DFT results

When Si2GeSn in P3m1 is calculated with MACE-MPA-0 (machine-learned potential), the cell volume is 99.00 Å³ and the number of atoms in the cell is 4. We ran MACE-MPA-0 (machine-learned potential) on La$_3$Mg in Pm-3m, #221 and found that its unit cell volume (4 atoms) is 136.0 Å³. When lead difluoride (PbF$_2$) in P4$_1$2$_1$2, #92 is calculated with r²SCAN, the unit cell volume (12 atoms) is 213.5 Å³. We ran r²SCAN on CoPdNi$_4$ in Pm, #6 and found that its conventional cell volume is 68.59 Å³ and its number of formula units Z is 1.